Simulation summary

ordered MnGaAl0.5In0.5 (space group Cm, No. 8) by BEEF-vdW (remark: doubtful: it includes the strain energy of another functional's geometry) => relative energy E_rel (reference: Amm2 ordering) 2.514 meV per atom